crystal  symmetry  functional  result
Al6AsP2Sb3  No. 157  PBE  cell volume (12 atoms) 308.2 Å³
ZrCuSiAs  No. 129  PBEsol  cell volume 125.8 Å³; number of atoms in the cell 8
Hf2ZrCu9  R-3m  r2SCAN  cell volume (hexagonal axes, Z = 3) 505.4 Å³
Rh2Ag2Cu10TaAl  No. 42  PET-OMAD-S (machine-learned potential)  cell volume (Z = 4) 824.2 Å³; volume per atom 12.88 Å³
Heusler Ni2NbSn  -  rev-vdW-DF2  cell volume 234.1 Å³; number of formula units Z 4
ilmenite-type magnesium metagermanate  No. 148  LDA  cell volume (hexagonal axes, 30 atoms) 283.8 Å³
InGaP2  No. 156  PET-OMat-S (machine-learned potential)  cell volume 94.59 Å³; number of formula units Z 1
Na2ZrTe2Se  No. 12  r2SCAN+rVV10  cell volume (Z = 4) 657.8 Å³; volume per atom 27.41 Å³